Calculated properties

cubic TmMg(110)/cubic Mg2Sn(111) stack; r2SCAN+rVV10; shortest distance across: 2.80 Å; interface dipole: 0.78 eV